r2SCAN meta-GGA predicts that Ag2Cu2TeO6 [C2/m] has a magnetic moment of 0.00 μB/atom.

r2SCAN meta-GGA gives Ag2ZnRuO4 [C2/c] (remark: the magnetic order is undecided) a magnetic moment of 0.25 μB/atom.

HSE06 hybrid DFT predicts that Li2SrSnTe4 [I-42m, no. 121] has a magnetic moment of 0.00 μB/atom.

r2SCAN+U predicts that V2SiO5 [Fddd, no. 70] has a magnetic moment of 0.00 μB/atom.

r2SCAN+rVV10 gives RhIr(CN)4 [I4/m, no. 87] a magnetic moment of 0.00 μB/atom.

r2SCAN meta-GGA gives Zr2W3Re [R-3m, no. 166] a magnetic moment of 0.00 μB/atom.

r2SCAN meta-GGA predicts that Ra2PtScO6 [Fm-3m, no. 225] has a magnetic moment of 0.10 μB/atom.

r2SCAN meta-GGA predicts that La2CoPtN [P4/mmm, no. 123] has a magnetic moment of 0.00 μB/atom.

r2SCAN meta-GGA gives rock-salt caesium hydride [Fm-3m, no. 225] a magnetic moment of 0.00 μB/atom.

r2SCAN meta-GGA predicts that Ca3Hf2Ge [P21/m] (remark: the magnetic order is undecided) has a magnetic moment of 0.02 μB/atom.

r2SCAN meta-GGA gives TaPd2Ni [P4/mmm] (-1.2% biaxial strain in the (001) plane) a magnetic moment of 0.20 μB/atom.

HSE06 hybrid DFT predicts that Ni7Al [I4/mmm] has a magnetic moment of 0.61 μB/atom.